Computed values

* hexagonal barium zirconium selenide, electrons in the conduction band: r2SCAN+SOC (remark: The undoped crystal's own electrons and holes change the coefficient by 10 μV/K or more up to 10¹⁹ per cm³ at 300 K, up to 10²⁰ at 600 K and up to 10²⁰ at 900 K, and the second set's often at heavier doping and lower temperature too. Those values, of which some even have their sign reversed, hang on the gap, and on giving electrons and holes the same relaxation time. r2SCAN can close a real gap. HSE06 gives these bands a gap of 0.02 eV) absolute Seebeck coefficient S(T = 900 K) at doping level N = 1e+18 cm⁻³ 4 μV/K, absolute Seebeck coefficient S(T = 900 K) at doping level N = 1e+19 cm⁻³ -4 μV/K, absolute Seebeck coefficient S(T = 900 K) at doping level N = 1e+20 cm⁻³ -66 μV/K, absolute Seebeck coefficient S(T = 900 K) at doping level N = 1e+21 cm⁻³ -74 μV/K
* BaPtZn4 in Pmma, orthorhombic: DFT (r2SCAN) volume-normalized absorption cross section of a small nanosphere in water (400–700 nm) 24 μm²/μm³, volume-normalized absorption cross section of a small nanosphere in water (700–1350 nm) 5.0 μm²/μm³
* Ta2Pt9Al in P4/mmm, tetragonal: DFT (r2SCAN) volume-normalized absorption cross section of a small nanosphere in water (400–700 nm) 6.9 μm²/μm³, volume-normalized absorption cross section of a small nanosphere in water (700–1350 nm) 3.1 μm²/μm³
* Ca3Pt7Si4 in C2/m, monoclinic: DFT (r2SCAN) ε2^inter(3 eV) 13, ε2^inter(5 eV) 6.4